First-principles data

Compound & Symmetry & Case & Method & Result & lab value \\
\hline
FrRuCl₆ & R3̄m & - & r2SCAN+rVV10 & energy above hull 8 meV/atom; density 3.74 g/cm³; formation energy with spin-orbit coupling -1.159 eV/atom & - \\
RbBe₂AlF₈ & R3̄m & - & DFT-r2SCAN & distance to the next valence band 0.00 eV & - \\
Ba₂CuF₆ & Cmce & - & DFT-r2SCAN & highest mode slope 3.8 cm-1/GPa; highest mode Gruneisen parameter 0.44; least Gruneisen parameter of modes from 50 cm-1 -0.3; bulk modulus 60 GPa & - \\
TaMo₃ & Cmmm & - & DFT-r2SCAN & reflectance (450 nm) 59 %; reflectance (550 nm) 55 %; reflectance (633 nm) 58 %; reflectance (650 nm) 60 % & - \\
tungsten(VI) oxide & Pbcm & - & DFT-r2SCAN & cohesive energy with spin-orbit coupling 6.32 eV/atom & WO3 (P21/c): cohesive energy 2439.8 kJ/mol (enthalpy of atomisation at 298.15 K) \\
Ti₅WMn₄ & P4/mmm & P = 8 GPa & DFT-HSE06 & density of states within about 0.2 eV of the Fermi level 0.635 states/eV per atom & - \\
CsPaTeO6 & Imma & - & DFT-r2SCAN & nearest neighbours (Te–O) 1.91 Å; nearest neighbours (Pa–O) 2.14 Å; nearest neighbours (Cs–O) 3.35 Å & - \\
Rb2Ag4S3 & C2/m & - & DFT-r2SCAN & mean Bader charge (Rb) 0.80 e; mean Bader charge (Ag) 0.31 e; mean Bader charge (S) -0.94 e & - \\